Calculated properties

Compound & Space group & Method & Result \\
\hline
KLi3Se2 & #31 & r²SCAN+rVV10 & cell volume V 253.9 Å³; number of formula units Z 2 \\
ScInTe3 & #70 & r²SCAN & cell volume V 2569 Å³; number of atoms in the cell 80; volume per atom 32.11 Å³ \\